DFT results

Task: estimate the PET-OMat-S (machine-learned potential) result for Np₂Te₅ (#137).
Answer: cell volume (14 atoms) 414.0 Å³